DFT results

We ran HSE12 on MnFeAuC in P2/m (remark: doubtful) and found that its volume of the conventional unit cell (8 atoms) is 104.8 Å³.

When SnZr₃S₂Se₆ in Pm is calculated with PET-MAD-S 1.6+D3(BJ) (machine-learned potential), the unit cell volume (Z = 1) is 301.2 Å³.

We ran DFT (PBE) on Nb5Ge3 in I4/mcm and found that its volume of the unit cell (Z = 4) is 539.5 Å³.

We ran r2SCAN+SOC on HfTi₂Au in P4/mmm and found that its volume of the unit cell is 72.78 Å³, its number of formula units Z is 1 and its volume per atom is 18.20 Å³.